Crystal, Symmetry, Theory, States at the Fermi level [per eV per atom]
Y6VO12, R-3, r2SCAN, 0.45
PdPtAl3, P3m1, r2SCAN, 0.17
Sc2Au4ZnIn, R-3m, r2SCAN, 0.44
Pd8P2Te, C2/m, r2SCAN, 0.37
VMo4Rh5, Pmmm, r2SCAN, 0.61
FeNi, Pmma, r2SCAN, 0.51
Mg6PdAu, I4/mmm, r2SCAN, 0.28
SrRh2Zn3, Cmcm, r2SCAN, 0.36
YRhZnSi2, I-4m2, r2SCAN, 0.35
Fe2Co, Cmmm, r2SCAN, 0.37
Rh3BiTe, Pmc21, r2SCAN, 0.62
Cu2AgZn2, C2/m, r2SCAN, 0.24
GdPd2Al3, P6/mmm, r2SCAN, 0.39
YZnGa, Imm2, r2SCAN, 0.57
YScAu6, C2/m, r2SCAN, 0.43
Ca2CoAgN, P4/mmm, r2SCAN, 0.41
La3Rh2Ir7, R-3m, r2SCAN, 0.87
La3GaP, C2/m, r2SCAN+rVV10, 0.72
ordered HfVGe0.5Si0.5, P4mm, r2SCAN, 0.37
Ba11Sb10, Immm, r2SCAN+rVV10, 0.027
Y3S4, Cmmm, r2SCAN, 0.23
MgCu9In2, R-3m, r2SCAN, 0.37
Sc2AgAl8, P4/mmm, r2SCAN, 0.36
Ba2Zn3In2, C2/m, r2SCAN, 0.74
Ag3ZnIn, P-1, r2SCAN, 0.22
La4GeSeS2, P2/m, r2SCAN+rVV10, 0.37
LaY3Au2, Pmc21, r2SCAN, 0.92
Ca3Pt4As4, Pmmm, r2SCAN, 0.47
As3P, Cmcm, r2SCAN, 0.069
Y5Rh2Ge, I4/mcm, r2SCAN, 0.88
Ca2Pt5Ge3, Ibam, r2SCAN, 0.52
RbEu2F8, C2/m, r2SCAN, 0.84